Within hybrid DFT (HSE06), a pair made of a substitutional boron atom and a substitutional arsenic atom in diamond (C) (remark: shallow levels aren't counted) is found to have a sole stable charge state q of 0 e.
Si on Al's site next to Si on Al's site in rhombohedral LaAlO3 (R-3c) was studied in hybrid DFT (HSE06) (remark: shallow levels aren't counted), where its sole stable charge state q equals 2 e.
A pair made of zinc on the gallium site and silicon on the antimony site in zinc-blende GaSb (#216) was studied in hybrid DFT (HSE06) (remark: shallow levels aren't counted), where its sole stable charge state q equals -2 e.